crystal; symmetry; method; result
chalcopyrite ZnGeSb₂; -; r2SCANh; "unit-cell volume 450.6 Å³; number of atoms in the cell 16"
Al₂PN; R3m, #160; PET-OMAD-S (machine-learned potential); "unit-cell volume (hexagonal axes, Z = 6) 358.5 Å³; volume per atom 14.94 Å³"
LuNi₂Ge₂; I4/mmm, #139; PET-OMat-S (machine-learned potential); "unit-cell volume 157.3 Å³; number of atoms in the cell 10"
Ta₅NbC₃; P31m, #157; DFT-r2SCAN; "unit-cell volume 124.6 Å³; number of atoms in the cell 9"
KMg₁₅Zn₁₅GaTe₃₂; P1, #1; HSEsol; "unit-cell volume 1984 Å³; number of atoms in the cell 64"
LuGaSe₂; Pm, #6; DFT-PBEsol; unit-cell volume (4 atoms) 82.25 Å³
SrMg₄Ge₃; P4/mmm, #123; DFT (LDA); "unit-cell volume 173.0 Å³; number of formula units Z 1"
TiTaMo₃; Fmm2, #42; MACE-MPA-0 (machine-learned potential); "unit-cell volume (20 atoms) 325.9 Å³; volume per atom 16.29 Å³"
CaZnOS; P63mc; revPBE+D3; unit-cell volume (Z = 2) 135.9 Å³
Cd₂MoWO₈; I-4, #82; PET-MAD-S 1.6 (machine-learned potential); "unit-cell volume 297.6 Å³; number of formula units Z 2"
LiCu₂VSeS₃; Cm, #8; PET-OMat-S (machine-learned potential); unit-cell volume (16 atoms) 354.3 Å³
Ba2Ti2PN3; Imma; DFT-r2SCAN; "unit-cell volume 583.1 Å³; number of atoms in the cell 32"
EuAl₂Ge₂; P-3m1, #164; PET-OMat-S (machine-learned potential); unit-cell volume (Z = 1) 111.9 Å³
MnCo₄Ga₅; P4/mmm, #123; DFT-PBEsol; "unit-cell volume (Z = 1) 117.1 Å³; volume per atom 11.71 Å³"
Fe2VO4; R3m; DFT-r2SCAN; "unit-cell volume (hexagonal axes, 42 atoms) 441.4 Å³; volume per atom 10.51 Å³"
Ti₈MoC₆Sb₂; Cm, #8; DFT-r2SCAN; "unit-cell volume (Z = 2) 459.3 Å³; volume per atom 13.51 Å³"
Be₄CrAl; P-3m1, #164; DFT-PBE; unit-cell volume (Z = 2) 113.9 Å³
Ga₂P₃N₇; P2₁2₁2, #18; DFT-r2SCAN; "unit-cell volume 253.4 Å³; number of atoms in the cell 24"
Pd₆MgIn; Cmmm, #65; DFT-PBEsol; "unit-cell volume 245.2 Å³; number of formula units Z 2"
RaBaTi₂Si₃O₁₂; P2₁3, #198; DFT-r2SCAN; "unit-cell volume 1007 Å³; number of formula units Z 4"
Fe₄Co; I4/mmm, #139; DFT-r2SCAN; unit-cell volume (Z = 2) 115.4 Å³
zinc-blende gallium(III) phosphide; -; GFN1-xTB (tight binding); "unit-cell volume (Z = 4) 180.3 Å³; volume per atom 22.54 Å³"
Fe₂Pd₃Ni₃; Pmmm, #47; SevenNet-l3i5 (machine-learned potential); "unit-cell volume 103.9 Å³; number of atoms in the cell 8"
bcc wolfram; -; r2SCAN+rVV10; "unit-cell volume 31.79 Å³; number of atoms in the cell 2; volume per atom 15.89 Å³"
MnVAlO₄; Imma, #74; PBE+U; "unit-cell volume 306.0 Å³; number of atoms in the cell 28"
SrCaPd₂CuGe₃; P1, #1; MACE-MPA-0 (machine-learned potential); "unit-cell volume 331.5 Å³; number of atoms in the cell 16"
YNiO₃ (yttrium nickelate); R-3c, #167; MACE-MPA-0 (machine-learned potential); "unit-cell volume (hexagonal axes) 329.1 Å³; number of formula units Z 6"
SnSeTe; C2/m, #12; DFT (LDA); "unit-cell volume 324.2 Å³; number of formula units Z 4"
NaZn₂InS₄; Cm, #8; MACE-MPA-0 (machine-learned potential); unit-cell volume (Z = 2) 373.7 Å³
ThCr2Si2-type NdCo₂Si₂; -; DFT-r2SCAN; "unit-cell volume 153.0 Å³; number of formula units Z 2"
NbRuFeIn; F-43m, #216; LAK; "unit-cell volume 255.5 Å³; number of formula units Z 4; volume per atom 15.97 Å³"
In₄Ga₂Sb₅As; P3m1, #156; DFT-PBEsol; unit-cell volume (Z = 1) 378.1 Å³